Calculated properties

LaAuGe (P6_3mc, hexagonal) / SevenNet-0 (machine-learned potential) / formation enthalpy: -0.89 eV per atom
La2NBr3 (C2/c, monoclinic) / r2SCAN meta-GGA / formation enthalpy: -2.22 eV per atom
NiPtS2 (Pmmm, orthorhombic) / r2SCAN meta-GGA / formation enthalpy: -0.49 eV per atom
KBa2SbO (P4/mmm, tetragonal) / r²SCAN+rVV10 / formation enthalpy: -1.76 eV per atom